DFT results

CaBi2O4 (space group Pnma) by r²SCAN → calculated min. direct gap (incl. SOC) 1.83 eV
IrSrLiF₆ (space group No. 149) by r²SCAN → calculated min. direct gap (incl. SOC) 2.75 eV